Calculated properties

r2SCAN gives Pt9AgZn2 (P4/mmm) a volume of the unit cell (Z = 1) of 180.7 Å³ and a volume per atom of 15.06 Å³. r2SCAN+rVV10 gives Zr<sub>2</sub>SnB (No. 194) a unit cell volume (Z = 2) of 154.1 Å³. PET-MAD-S 1.6 (machine-learned potential) gives LuSc3In2F14 (Imm2) a unit cell volume (Z = 2) of 588.1 Å³ and a volume per atom of 14.70 Å³. r2SCAN gives LaZnAl (C2/m) a volume of the conventional unit cell of 276.8 Å³ and a number of formula units Z of 4. r2SCAN+rVV10 predicts that IrIBr<sub>6</sub> (No. 12) has a unit cell volume (16 atoms) of 547.4 Å³. r2SCAN gives Sc3Sn4 (Cmcm) a unit cell volume (Z = 4) of 678.2 Å³. r2SCAN+rVV10 gives ZnYPd<sub>2</sub> (No. 123) a cell volume V (4 atoms) of 69.65 Å³. LDA predicts that Cs<sub>3</sub>BS<sub>2</sub>O (No. 6) has a cell volume of 589.7 Å³, a number of atoms in the cell of 14 and a volume per atom of 42.12 Å³. HSE06+D3(BJ) gives Sn<sub>2</sub>PtS<sub>6</sub> (No. 164) a cell volume V of 181.6 Å³ and a number of atoms in the cell of 9. r2SCAN+D3(BJ) gives La<sub>2</sub>CCl<sub>2</sub> (No. 164) a cell volume V of 129.6 Å³, a number of atoms in the cell of 5 and a volume per atom of 25.93 Å³. PBE+U gives Li<sub>6</sub>TiFe<sub>5</sub>O<sub>12</sub> (No. 5) a unit cell volume of 469.0 Å³, a number of formula units Z of 2 and a volume per atom of 9.770 Å³. PET-OMAD-S (machine-learned potential) gives Zr<sub>2</sub>CN (No. 123) a cell volume V of 48.92 Å³ and a number of formula units Z of 1.